First-principles data

## Fe$_2$RuV in No. 123
PBEsol+DMFT results
largest screened d-shell local moment in the paramagnetic phase: 0.830 Bohr magnetons
maximum instantaneous local moment of a d shell: 1.974 Bohr magnetons
quasiparticle mass enhancement: 1.947

## Cu$_3$SeF$_8$ in No. 21
PBEsol+DMFT results
largest screened d-shell local moment in the paramagnetic phase: 0.000 Bohr magnetons
maximum instantaneous local moment of a d shell: 0.092 Bohr magnetons
quasiparticle mass enhancement: 1.000

## PdMnSeS$_3$ in No. 8
PBEsol+DMFT results
largest screened d-shell local moment in the paramagnetic phase: 3.208 Bohr magnetons
maximum instantaneous local moment of a d shell: 3.441 Bohr magnetons

## Pt2NiSi4 in R-3m
PBEsol+DMFT results
largest screened d-shell local moment in the paramagnetic phase: 0.036 Bohr magnetons
maximum instantaneous local moment of a d shell: 0.976 Bohr magnetons
quasiparticle mass enhancement: 1.037

## Pd2Ni in I4/mmm
PBEsol+DMFT results
largest screened d-shell local moment in the paramagnetic phase: 0.736 Bohr magnetons
maximum instantaneous local moment of a d shell: 1.068 Bohr magnetons

## MoVSnS$_6$ in No. 156
PBEsol+DMFT results
largest screened d-shell local moment in the paramagnetic phase: 0.756 Bohr magnetons
maximum instantaneous local moment of a d shell: 1.892 Bohr magnetons
quasiparticle mass enhancement: 1.612

## V2Mn in I4/mmm
PBEsol+DMFT results
largest screened d-shell local moment in the paramagnetic phase: 0.059 Bohr magnetons
maximum instantaneous local moment of a d shell: 1.875 Bohr magnetons
quasiparticle mass enhancement: 1.232

## RuAlAs in No. 129
PBEsol+DMFT results
largest screened d-shell local moment in the paramagnetic phase: 0.073 Bohr magnetons
maximum instantaneous local moment of a d shell: 1.419 Bohr magnetons
quasiparticle mass enhancement: 1.088